With HSE06, we obtain for the Te_Sb defect in Sr₃SbBO₃ (P6₃/mmc, No. 194) a trap level E_t − E_v (0/+) of 2.74 eV and a trap depth E_c − E_t (0/+) of 0.19 eV.
With r2SCAN with HSE06 band edges, we obtain for the As_S defect in shandite-type Co₃InSnS₂ a trap level E_t − E_v (−/0) of 0.01 eV and a trap depth E_c − E_t (−/0) of 0.71 eV.
Calculations on RbLa₂Br₇ (Cmmm, No. 65) with r2SCAN+rVV10 yield an average volume per atom of 39.8 A^3/atom.
With PET-OMat-S (machine-learned potential), we obtain for Ti₂MnPd₂CoAl₂ (P4̄m2, No. 115) a K_0 of 158 GPa.